* BaAgScSe3 (P21/m), Sc vacancy: HSE06 (remark: further charges may be stable) E(2-/3-) - E$_{VBM}$ 0.71 eV, E$_{CBM}$ - E(2-/3-) 0.70 eV
* SrHfGe$_2$O$_7$ (C2, no. 5): r²SCAN conduction-band effective mass 0.46 m₀